First-principles data

DFT-r2SCAN predicts that C2Mn2Y (No. 70) has an interband ε2 (3 eV) of 13 and an interband ε2 (5 eV) of 9.4.
DFT-r2SCAN predicts that Y3Rh2Ge (Cmcm) has a density of 6.89 g/cm³, an energy above competing phases of 67 meV/atom, a cohesive energy of 5.39 eV/atom and a states at Fermi level of 0.71 per eV per atom.
r2SCAN+rVV10 predicts that the tetragonal AgGaSe2(110)/tetragonal AgInS2(110) interface, lattice match 3 has a work of separation of 0.52 J/m², a shortest distance across of 2.34 Å and an interface dipole of 0.04 eV.
DFT-r2SCAN gives Ag2F9PdRb3 (No. 164) an electrons per atom (filled shells, Rb 4p) of 6.0, a band centre from the Fermi level (filled shells, Rb 4p) of -9.69 eV, an electrons per atom (filled shells, Ag 4d) of 9.6, a band centre from the Fermi level (filled shells, Ag 4d) of -2.37 eV, an electrons per atom (filled shells, Pd 4d) of 8.0 and a band centre from the Fermi level (filled shells, Pd 4d) of -3.42 eV.